Calculated properties

r2SCAN + spin-orbit coupling gives valence-band holes in ZnSe₂O₅ (space group Pbcn, orthorhombic) a highest power factor over relaxation time (300 K) of 6.9 ×10¹⁰ W/(m K² s), a highest power factor over relaxation time (600 K) of 15 ×10¹⁰ W/(m K² s) and a highest power factor over relaxation time (900 K) of 20 ×10¹⁰ W/(m K² s).